Simulation summary

Within the study of doping limits (r2SCAN+rVV10, against HSE06's band edges), Zn<sub>2</sub>GeSiP<sub>4</sub> (I-4) is found to have an upper limit of the Fermi level under n-type doping, measured down from the CBM of 0.10 eV and a VBM-referenced Fermi energy at the hole-doping limit of -0.04 eV.
Within r2SCAN with independent particles and HSE06's gap, where absorption reaches 1 per μm, P-phase NaNbO3 (Pbcm) (on the r2SCAN structure) is found to have a computed optical (excitonic) gap of 4.26 eV. Measurements on it find a band gap of 3.4 eV (photoconductivity).
LaNbO4 (I41/a) (-3% uniaxial strain along [001]) was studied in DFT (r2SCAN), where its wavenumber of the lowest-lying optical phonon at the Brillouin zone centre (negative if imaginary) equals 94.45 1/cm, its direction-averaged optical dielectric constant equals 4.389, its mean long-wavelength refractive index equals 2.095 and its optical anisotropy Δn (n<sub>e</sub> − n<sub>o</sub>) equals -0.059. When unstrained LaNbO4 (C2/c) is measured, the refractive index is 2.087 (at 589 nm, least principal value).
Within r2SCAN with HSE06 band edges, Fe on Sn's site in Cu6SnWSe8 (F-43m) (remark: further charges may be stable) is found to have a trap level E<sub>t</sub> − E<sub>v</sub> (0/-) of 0.25 eV and a trap depth E<sub>c</sub> − E<sub>t</sub> (0/-) of 0.80 eV.
Within r2SCAN+rVV10, PuNBr (P4/nmm) is found to have a μ_Pu of 3.71 Bohr magnetons and a μ_Br of -0.03 Bohr magnetons.
Within PET-OMat-S+D3(BJ) (machine-learned potential), tellurium(IV) oxide (Pmc2<sub>1</sub>) is found to have a wavenumber of the lowest-lying optical phonon at the Brillouin zone centre (negative if imaginary) of -60.42 1/cm.
Within MACE-MPA-0 (machine-learned potential), the cesium scandium oxide CsScO<sub>2</sub> (P6<sub>3</sub>/mmc) is found to have a polycrystalline shear modulus in the Voigt-Reuss-Hill approximation of 49.55 GPa, a polycrystalline Young's modulus (Hill) of 126.0 GPa, a second-order elastic constant C<sub>11</sub> of 202.4 GPa, a second-order elastic constant C<sub>12</sub> of 66.80 GPa, a second-order elastic constant C<sub>13</sub> of 35.61 GPa and a second-order elastic constant C<sub>33</sub> of 159.6 GPa.
intermetallic KAu<sub>4</sub>Sn<sub>6</sub> (Fddd) was studied in DFT (r2SCAN) (remark: metallic, and in good metals electrons carry most of the heat), where its B/G ratio equals 2.60, its compressional wave velocity equals 3.19 km s⁻¹, its transverse sound velocity equals 1.61 km s⁻¹, its average acoustic velocity equals 1.81 km s⁻¹, its characteristic Debye temperature Θ equals 185 K and its minimum lattice thermal conductivity κ<sub>min</sub> equals 0.42 W m-1 K-1.
Within hybrid DFT (HSE06), CoOs(NH<sub>3</sub>)<sub>6</sub>(SCN)<sub>6</sub> (P-1) is found to have a computed energy gap of 1.4 eV.
Within HSE06 with spin–orbit coupling, mobile holes (h⁺) in Cu<sub>2</sub>MgGeSe<sub>4</sub> (I-42m) is found to have a peak thermoelectric power factor per relaxation time at 300 K for a thermopower magnitude of 100 μV/K or more of 8.3 ×10¹⁰ W/(m K² s).
the potassium cerium protactinium sulfide K<sub>3</sub>Ce<sub>3</sub>PaS<sub>8</sub> (R-3m) was studied in r2SCAN+rVV10, where its E above hull equals 30 meV/atom, its cohesive energy of the solid equals 5.23 eV/atom, its mass per unit volume equals 3.84 g/cm³ and its formation enthalpy with spin-orbit coupling equals -2.080 eV/atom.
Within DFT (r2SCAN), YLuCl<sub>2</sub>Br<sub>4</sub> (C2) is found to have a computed energy gap of 4.6 eV.
Within DFT (PBEsol), the titanium hafnium niobium carbide TiHfNbC<sub>3</sub> (Imm2) is found to have an atomic volume of 11 Å³ per atom.
Within r2SCAN+rVV10, Ba(OH)Cl·4H<sub>2</sub>O (P-1) is found to have an effective mass m<sub>n</sub>* for electrons 17° away from [101] of 0.49 m_e, an effective mass m<sub>n</sub>* for electrons 3° away from [10−1] of 0.51 m_e and a m<sub>e</sub>* along b of 0.61 m_e.
intermetallic VMnFeMg (F-43m) was studied in DFT (r2SCAN) (remark: doubtful), where its total magnetic moment per atom equals 1.0 μ_B/atom.
Within PET-OMat-S (machine-learned potential), Ta<sub>3</sub>Mn<sub>3</sub>Ir<sub>3</sub>Al<sub>2</sub>Tl (Imm2) (-2.25% biaxial strain in the (001) plane) is found to have a strain energy of 16.77 meV/atom and a mean in-plane stress (negative in compression) of -7.790 GPa.